First-principles data

Q: What does r2SCAN+rVV10 give for MnPdTe4 [P2/m]?
A: The states at Fermi level with spin-orbit coupling is 0.44 per eV per atom.

Q: What does r2SCAN give for AgPdSr3 [P21/c]?
A: The mean Bader basin volume (Sr) is 26.1 Å³, the mean Bader basin volume (Pd) is 47.5 Å³ and the mean Bader basin volume (Ag) is 47.7 Å³.

Q: What does r2SCAN give for AuInZr [F-43m]?
A: The gap slope with pressure is 5.9 meV/GPa, the calculated gap slope with log volume is -0.70 eV, the calculated least direct gap slope with log volume is -0.47 eV and the hydrostatic bulk modulus is 119 GPa.

Task: estimate the r2SCAN result for Ge6Os7Yb4 [Im-3m].
Answer: states at the Fermi level per eV per atom of its element (Yb 5d) 0.26, states at the Fermi level per eV per atom of its element (Yb 4f) 0.87, states at the Fermi level per eV per atom of its element (Os 5d) 0.93, states at the Fermi level per eV per atom of its element (Ge 4s) 0.011 and states at the Fermi level per eV per atom of its element (Ge 4p) 0.24